Within MACE-MPA-0 (machine-learned potential), Ni2CuAl6 (Immm) is found to have a cell volume V (Z = 2) of 278.6 Å³.
M'-YTaO4 (P2/c) was studied in r2SCAN+rVV10, where its unit cell volume (12 atoms) equals 145.7 Å³ and its volume per atom equals 12.14 Å³.
SiAsS3 (C2/m) was studied in LDA, where its unit cell volume (Z = 4) equals 420.0 Å³ and its volume per atom equals 21.00 Å³.
Within r²SCAN, K3AuO (Pm-3m) is found to have a unit cell volume of 142.9 Å³ and a number of atoms in the cell of 5.